Simulation summary

According to r²SCAN+DMFT at 600 K with a fixed double counting, paramagnetic, FeNiSi (Pnma) (double counting: fixed, bands: r2scan, kelvin: 600) has a DMFT-calculated electronic gap of the paramagnet of 0.0 eV, a maximum persistent local moment μ_loc (one Cartesian component, paramagnetic DMFT) of 0.72 μ_B and a maximum root-mean-square z component of the instantaneous local moment in DMFT of 1.82 μ_B. At the r²SCAN+SOC level, hole carriers in CsNa3P4O12·4H2O (Imm2) (remark: The holes are so heavy that they may hop rather than move in bands, which the calculation assumes) shows a Seebeck coefficient at 300 K and a carrier concentration of 1e+18 cm⁻³ of 762 uV/K, a Seebeck coefficient at 300 K and a carrier concentration of 1e+19 cm⁻³ of 563 uV/K, a Seebeck coefficient at 300 K and a carrier concentration of 1e+20 cm⁻³ of 364 uV/K and a Seebeck coefficient at 300 K and a carrier concentration of 1e+21 cm⁻³ of 155 uV/K.